Simulation summary

Y2RuF2 (I4/mmm) by r2SCAN -> real part of the dielectric constant at a wavelength of 633 nm 4.6, imaginary relative permittivity (2nk) at 633 nm 11
Hf3Rh5 (Cmmm) by r2SCAN -> real part of the dielectric constant at a wavelength of 633 nm 2.9, imaginary relative permittivity (2nk) at 633 nm 23
NbNi4Rh (F-43m) by r2SCAN -> real part of the dielectric constant at a wavelength of 633 nm -5.7, imaginary relative permittivity (2nk) at 633 nm 34
RuIrGaGe (F-43m) by r2SCAN -> real part of the dielectric constant at a wavelength of 633 nm 3.5, imaginary relative permittivity (2nk) at 633 nm 16
Mg3V2Al18 (Fd-3m) by r2SCAN -> real part of the dielectric constant at a wavelength of 633 nm -6.4, imaginary relative permittivity (2nk) at 633 nm 37
Ba2Au2In (Cmmm) by r2SCAN -> real part of the dielectric constant at a wavelength of 633 nm -1.3, imaginary relative permittivity (2nk) at 633 nm 8.7
Ta14NbRu (Cmmm) by r2SCAN -> real part of the dielectric constant at a wavelength of 633 nm -3.0, imaginary relative permittivity (2nk) at 633 nm 16
Hf2Cu5Zn5 (Pmmm) by r2SCAN -> real part of the dielectric constant at a wavelength of 633 nm -9.7, imaginary relative permittivity (2nk) at 633 nm 17